Simulation summary

Compound; Space group; System; Functional; Remark; Result
Yb2Cu3(TeO3)4Cl4; P-1; -; r2SCAN+rVV10; -; "net moment μ_net of the free-standing layer 1 μB per formula unit; overall nucleus-to-nucleus thickness of the 2D sheet 7.82 Å; interlayer spacing in the crystal 9.03 Å; shortest interatomic distance between layers 3.05 Å"
TiTe3 (titanium tritelluride); Cmcm; -; r2SCAN+D3(BJ); -; lowest zone-center optical phonon frequency (negative if imaginary) 12.02 1/cm
Bi2SiO5 (bismuth metasilicate); Cmc21; -; r2SCAN; -; "mean linear CTE at 300 K 5.9 10⁻⁶/K; mean CLTE, 300 K to 1000 K 6.9 10⁻⁶/K; mean linear CTE at 300 K (full QHA) 6.3 10⁻⁶/K; mean Gruneisen coefficient γ(300 K) 0.57; rate of pressure rise with temperature at constant volume at 300 K 1.3 MPa/K; zero-point lattice expansion ΔV/V 0.52 % of volume"
Sc2InSn3; I41/amd; -; r2SCAN; -; worst-axis resistivity scaling figure of merit ρ_0 × λ 44.3 ×10⁻¹⁶ Ω m²
Y2Pd2Cu; C2/m; -; r2SCAN; -; formation energy per atom -0.71 eV per atom
Ba8Sr6Pt; R-3; -; r2SCAN; -; elastic stiffness C15 3.0 GPa
C12H21NO; P21; -; r2SCAN+rVV10; -; "Pugh's ductility index (B/G) 1.70; speed of sound (longitudinal) 4.12 km s⁻¹; speed of sound (transverse waves) 2.37 km s⁻¹; average acoustic velocity 2.63 km s⁻¹; Debye temperature θ_D 398 K; minimum lattice thermal conductivity 1.3 W m⁻¹ K⁻¹"
CaAl2As2; R-3m; calculated at 300 K; r2SCAN; -; "lattice thermal conductivity 14 W m⁻¹ K⁻¹; κ_L (isotopically pure) 14 W m⁻¹ K⁻¹; lattice thermal conductivity κ_L for 100 nm grains 8.9 W m⁻¹ K⁻¹; thermal diffusivity of the lattice 8.6 mm²/s; volumetric heat capacity at constant volume 1.62 MJ/(m³ K); mode-heat-capacity-weighted average anharmonic linewidth as a percentage of frequency 0.76"
BaNiNp2S4; Cmcm; -; r2SCAN; -; "5p-projected electron count per Ba site in the occupied bands 6.0; barycentre of the filled part of the Ba 5p band referenced to the Fermi energy -13.96 eV; 3d-projected electron count per Ni site in the occupied bands 8.9; barycentre of the filled part of the Ni 3d band referenced to the Fermi energy -1.41 eV; 6d-projected electron count per Np site in the occupied bands 2.2; 5f-projected electron count per Np site in the occupied bands 4.2"
cubic Y2O3; Ia-3; Be on Y's site, site 8a at 0 0 0; r2SCAN with HSE06 band edges; -; "charge-state transition level (3+/2+) referenced to the VBM 0.72 eV; charge-state transition level (3+/2+) under the CBM 4.93 eV; charge-state transition level (0/−) referenced to the VBM 1.53 eV; charge-state transition level (0/−) under the CBM 4.12 eV"
hexagonal AlN(11-20) grown on bcc Nb(100); -; -; r2SCAN+rVV10; this method missed its lab check; "bulk static dielectric constant of the film material along the film normal 7.74; bulk ε_∞,zz of the film material (z along the film normal) 4.19"
orthorhombic Cs2P3(111) on top of InSe(0001) (P63/mmc); -; -; r2SCAN+rVV10 with HSE06 band edges; -; "ΔE_v (Cs2P3 relative to InSe) 1.29 eV; ΔE_c (Cs2P3 relative to InSe) 1.56 eV"